{"formula": "Mg3Cd5C4", "sg": "P-43m", "xc": "MACE-MPA-0 (machine-learned potential)", "unit cell volume [Å³]": 190.1, "number of formula units Z": 1}